[r2SCAN+rVV10] 1L-Mo0.5W0.5Te2/1L-In2Se3-oct (remark: unreliable, as it has next to no gap): binding energy = 15.7 meV/Å², spacing = 3.63 Å, interface dipole = -0.322 eV